DFT results

When orthorhombic barium metaniobate(001) (space group C222$_{1}$) (top layer 3 O, then 2 Nb, from the bulk band edges) is calculated with r²SCAN, the conduction band minimum below the vacuum level is 3.59 eV.
We ran HSE06 on orthorhombic BaY$_{2}$ZnO$_{5}$(011) (space group Pnma) (top layer Zn, then O, from the bulk band edges) and found that its conduction band minimum below the vacuum level is 0.58 eV.